Simulation summary

Task: estimate the r²SCAN+rVV10 result for In₂TeO₆ (P321).
Answer: magnetic moment 0.00 μB per atom

Q: What does PET-OMAD-S (machine-learned potential) give for CsNaSe (P6̄m2)?
A: The lowest optical phonon at the zone centre (negative if imaginary) is 52.00 cm⁻¹.

Task: estimate the DFT-LDA result for the neutral V_S defect (site 2 of 5) in Hf₂Zr₂S₅Te₃ (P1) (24-atom cell).
Answer: density of states within about 0.4 eV of the Fermi level 0.445 states/eV per atom

Task: estimate the r²SCAN+rVV10 result for Sn₅AsTe₄ (I4).
Answer: interband ε2 (3 eV) 16 and interband ε2 (5 eV) 3.1

Q: What does r²SCAN+U give for NaLiNi(PO₄)F (P2₁/c) (at 300 K)?
A: The frequency below which heat is carried in 100 nm grains (50%) is 74 cm-1 and the frequency below which heat is carried in 100 nm grains (90%) is 216 cm-1.

Task: estimate the r2SCAN meta-GGA result for BaZn (Pm-3m).
Answer: mean phonon frequency (Ba) 65 cm-1 and mean phonon frequency (Zn) 73 cm-1

Q: What does r2SCAN meta-GGA give for Au₂GaAl (R3m)?
A: The nearest neighbours (Au–Al) is 2.64 Å and the nearest neighbours (Au–Ga) is 2.68 Å.

Q: What does r2SCAN meta-GGA give for CaAg₂Zn₉ (R3̄m)?
A: The electrons per atom (filled shells, Ag 4d) is 9.9, the band centre from the Fermi level (filled shells, Ag 4d) is -4.96 eV, the electrons per atom (filled shells, Zn 3d) is 10 and the band centre from the Fermi level (filled shells, Zn 3d) is -7.90 eV.